Calculated properties

At the DFT-r2SCAN level, AlBCu2Se4 (I-4, tetragonal) shows a largest Pockels coefficient of 1.01 pm/V, a largest n3r of 22.0 pm/V and a largest n3r over the permittivity along the field of 2.32 pm/V.

At the DFT-r2SCAN level, MoNb12O33 (P1, triclinic) shows a largest Pockels coefficient of 0.84 pm/V, a largest n3r of 9.95 pm/V and a largest n3r over the permittivity along the field of 0.22 pm/V.

At the DFT-r2SCAN level, La4As2O4S5 (P1) shows a largest Pockels coefficient of 6.75 pm/V, a largest n3r of 92.9 pm/V and a largest n3r over the permittivity along the field of 4.89 pm/V.

At the DFT-r2SCAN level, O6ScSnTa (P42nm, tetragonal) shows a largest Pockels coefficient of 3.05 pm/V, a largest n3r of 32.9 pm/V and a largest n3r over the permittivity along the field of 1.54 pm/V.

According to DFT-r2SCAN, HSeY (P-6m2, hexagonal) has a largest Pockels coefficient of 1.34 pm/V, a largest n3r of 29.3 pm/V and a largest n3r over the permittivity along the field of 2.22 pm/V.

At the r2SCAN and r2SCAN+rVV10 level, SSn (Cmc21, orthorhombic) shows a largest Pockels coefficient of 16.2 pm/V, a largest n3r of 696 pm/V and a largest n3r over the permittivity along the field of 21.3 pm/V.

At the DFT-r2SCAN level, BaLaNbO6Zn (P1, triclinic) shows a largest Pockels coefficient of 10.1 pm/V, a largest n3r of 105 pm/V and a largest n3r over the permittivity along the field of 2.82 pm/V.

According to r2SCAN and r2SCAN+rVV10, bulk Janus 3R-MoSSe has a largest Pockels coefficient of 3.56 pm/V, a largest n3r of 59.1 pm/V and a largest n3r over the permittivity along the field of 9.00 pm/V.

According to r2SCAN and r2SCAN+rVV10, CaNb2F12 (C2) has a largest Pockels coefficient of 0.62 pm/V, a largest n3r of 2.13 pm/V and a largest n3r over the permittivity along the field of 0.37 pm/V.

According to r2SCAN and r2SCAN+rVV10, AgAlTe4Zn2 (I-42m, tetragonal) has a largest Pockels coefficient of 4.44 pm/V, a largest n3r of 97.0 pm/V and a largest n3r over the permittivity along the field of 9.60 pm/V.

At the r2SCAN and r2SCAN+rVV10 level, MoO8WZr (P3m1, trigonal) shows a largest Pockels coefficient of 1.10 pm/V, a largest n3r of 8.29 pm/V and a largest n3r over the permittivity along the field of 0.67 pm/V.

According to DFT-r2SCAN, N11Pr3Si6 (P4bm, tetragonal) has a largest Pockels coefficient of 1.97 pm/V, a largest n3r of 23.5 pm/V and a largest n3r over the permittivity along the field of 2.04 pm/V.